Computed values

crystal, space group, functional, net moment [μB/formula unit]
Li3Zr2Ir4Te12, P-3m1, r²SCAN+D4, 0.00
Rb2InMoF6, Fm-3m, r²SCAN+U, 0.00
Mn2Ni3Cu, P4/mmm, GGA-PBEsol, 0.00
NaCuAl4As2, R-3m, r2SCAN meta-GGA, 0.00
PtCu6, R-3, r2SCAN meta-GGA, 0.00
Zr4TaNbN6, Pm, r2SCAN meta-GGA, 0.00
ScBe2CN, C2/m, r2SCAN meta-GGA, 0.00
BaYNiS3, Cmcm, r2SCAN meta-GGA, 0.00
RbInO2, R-3m, r2SCAN meta-GGA, 0.00
SrZrN2, P4/nmm, r2SCAN meta-GGA, 0.00
Sr2RuC18H18Br4Cl2, P-1, r²SCAN+rVV10, 0.00
LaCd4, I4/mmm, r2SCAN meta-GGA, 0.00